r2SCAN meta-GGA gives a Si substitutional on Hf adjacent to a Ba substitutional on Hf in m-HfO2 a binding energy (positive if they attract) (Ba_Hf(-2) + Si_Hf(0) → Ba_Hf–Si_Hf(-2)) of 1.44 eV.
PBE0 gives a N substitutional on O adjacent to a La substitutional on Zr in monoclinic ZrO2 (remark: the host may rearrange around La_Zr–N_O(+4)) a binding energy (positive if they attract) (La_Zr(-1) + N_O(+5) → La_Zr–N_O(+4)) of 1.36 eV.